Simulation summary

Crystal	Space group	Case	Method	Result
Hf₂Hg	I4/mmm	-	r²SCAN	g(EF) 0.70 per eV per atom
Li2Ag2MgF6	C2/m	-	r²SCAN	mean Bader charge on lithium atoms 0.92 e; mean Bader charge on silver atoms 0.75 e; mean Bader charge on magnesium atoms 1.78 e; mean Bader charge on fluorine atoms -0.85 e
Bi₂MgSe₄	R-3m	electrons	HSE06 + spin-orbit coupling	thermoelectric power at room temperature and a carrier density of 1e+18 cm⁻³ -286 uV/K; thermoelectric power at room temperature and a carrier density of 1e+19 cm⁻³ -121 uV/K; thermoelectric power at room temperature and a carrier density of 1e+20 cm⁻³ -35 uV/K
Rb₄Re₂O₉	P2₁	-	r2SCAN0	calculated bandgap 5.0 eV